DFT results

formula & symmetry & system & lab value & theory & electronic heat capacity coefficient [mJ/(mol K²)] \\
\hline
V$_7$Ru & I4/mmm & [001] axis strained by -4.5%, remaining dimensions unchanged & - & PBEsol+DMFT & 20.552 \\
RhZnSb & F-43m & (110) surface, 4.3 Å film & - & PBEsol+DMFT & 5.031 \\
FeCuGa$_2$ & P4/mmm & +2.4% uniaxial deformation along [001] & - & PBEsol+DMFT & 29.876 \\
Nb$_2$Co$_3$Ni$_3$ & C222 & - & - & PBEsol+DMFT & 47.176 \\
Ti$_2$Mo$_5$ & R-3m & (0001) slab, slab thickness = 12.7 Å & - & PBEsol+DMFT & 20.937 \\
dhcp palladium (Pd) & - & - & Pd (Fm-3m): Sommerfeld coefficient = 9.42 mJ/(mol K²) (low-temperature calorimetry) & PBEsol+DMFT & 7.604 \\
GdRu$_2$Si$_2$ & I4/mmm & - & - & PBEsol+DMFT & 5.835 \\
Hf$_2$TiN & P6$_3$/mmc & - & - & PBEsol+DMFT & 9.756 \\
Sr$_2$IrRuFe$_2$Sn$_4$ & C222 & - & - & PBEsol+DMFT & 99.57 \\
Zr$_7$Cr$_6$ & R-3m & at the lattice parameters of Ta$_7$Cr$_6$ & - & PBEsol+DMFT & 37.84 \\
TiMo$_2$Pt & P4$_2$/mmc & - & - & PBEsol+DMFT & 14.492 \\
wilkmanite (trinickel tetraselenide) (Ni3Se4) & - & - & - & PBEsol+DMFT & 10.591 \\